First-principles data

## Sr₃AuSn₃ (C2/m, No. 12)
r²SCAN results
unit cell volume (28 atoms): 872.5 Å³
volume per atom: 31.16 Å³

## Ga₂NP (Pmn2₁, No. 31)
MACE-MPA-0 (machine-learned potential) results
unit cell volume (8 atoms): 128.3 Å³
volume per atom: 16.04 Å³

## TaO2(CNO) (P4mm)
r2SCAN+rVV10 results
unit cell volume: 99.06 Å³
number of atoms in the cell: 6
volume per atom: 16.51 Å³

## Sc₃Au₂Al₂Zn₂ (Cm, No. 8)
vdW-DF3-opt2 results
unit cell volume (18 atoms): 320.2 Å³

## gallium monoarsenide (GaAs)
MACE-MPA-0 (machine-learned potential) results
unit cell volume: 189.0 Å³
number of atoms in the cell: 8

## Sn₃SiGe₄ (Amm2, No. 38)
vdW-DF-cx results
unit cell volume: 437.2 Å³
number of formula units Z: 2

## Ba₂Pd₄PAs₃ (P4mm, No. 99)
GGA-PBE results
unit cell volume (10 atoms): 223.9 Å³
volume per atom: 22.39 Å³

## LaB₂ (I4/mmm, No. 139)
PET-OMat-S (machine-learned potential) results
unit cell volume (Z = 2): 114.4 Å³

## fcc neptunium dihydride
r²SCAN results
unit cell volume (12 atoms): 152.3 Å³

## YPt₂Si₂ (P4/nmm, No. 129)
r2SCAN+rVV10 results
unit cell volume: 170.2 Å³
number of atoms in the cell: 10

## SnSiC2 (Pmm2)
r2SCAN+rVV10 results
unit cell volume: 60.59 Å³
number of atoms in the cell: 4

## AuInSn (C2/m, No. 12)
GGA-PBE results
unit cell volume (Z = 4): 297.9 Å³

## Ta₂ZrWC₂ (P3m1, No. 156)
rSCAN results
unit cell volume (6 atoms): 84.55 Å³

## FeGa₆Ge₂ (P-62m, No. 189)
r²SCAN results
unit cell volume (Z = 1): 150.2 Å³

## Cs₂KCr₃Te₆ (C2/m, No. 12)
MACE-MPA-0 (machine-learned potential) results
unit cell volume (24 atoms): 782.2 Å³

## Au₂CuSn₃ (Cm, No. 8)
r²SCAN results
unit cell volume: 517.7 Å³
number of atoms in the cell: 24